DFT results

PBE+U gives BaCo4InO7 (Cmc21) a unit cell volume of 701.5 Å³, a number of atoms in the cell of 52 and a volume per atom of 13.49 Å³.
GGA-PBEsol predicts that Pb2HfTiO6 (P4/mmm) (remark: doubtful) has a conventional cell volume (10 atoms) of 131.1 Å³.
r2SCAN+U gives orthorhombic nickel cobalt fluoride (NiCoF4) (#65) a cell volume V of 137.0 Å³ and a number of formula units Z of 2.
PBEsol+D3(BJ) predicts that orthorhombic sodium lithium iodide (Na3Li2I5) (#44) has a unit-cell volume (20 atoms) of 625.9 Å³ and a volume per atom of 31.29 Å³.
SCAN gives monoclinic hexavanadium tridecaoxide (V6O13) (#12) a unit cell volume (Z = 2) of 429.8 Å³.
GGA-PBE predicts that rock-salt zirconium(IV) carbide has a volume of the unit cell (Z = 4) of 103.9 Å³.
PET-OMat-S (machine-learned potential) predicts that monoclinic rubidium cobalt oxide (RbCo3O6) (#12) has a cell volume (20 atoms) of 288.1 Å³.
PET-OMat-S (machine-learned potential) gives orthorhombic scandium niobium germanide (ScNbGe2) (#31) a cell volume (8 atoms) of 143.7 Å³ and a volume per atom of 17.96 Å³.
GGA-PBEsol predicts that awaruite (Ni3Fe) has a unit cell volume (4 atoms) of 42.45 Å³.
r²SCAN predicts that rhombohedral NiSbSn (#166) has a volume of the unit cell (hexagonal axes, Z = 6) of 375.0 Å³.
PET-MAD-S 1.6 (machine-learned potential) gives tetragonal Zr-Hf-Zn compound ZrHfZn (#107) a volume of the unit cell of 119.2 Å³ and a number of atoms in the cell of 6.
GGA-PBE gives tetragonal SiWO5 (#107) a unit cell volume (Z = 2) of 211.0 Å³ and a volume per atom of 15.07 Å³.
HSE06+D3 gives Cd3Se2S (Cc) a unit cell volume (24 atoms) of 637.9 Å³.
GGA-PBE gives trigonal barium strontium tin oxide (Ba2SrSn3O9) (#164) a cell volume V (15 atoms) of 216.5 Å³.
N12 predicts that monoclinic Cs2Rb4Au6SbAs3 (#6) has a cell volume V (16 atoms) of 507.2 Å³.
HSE predicts that triclinic (O2)Te16O32F30 (#1) has a unit-cell volume of 1434 Å³ and a number of formula units Z of 1.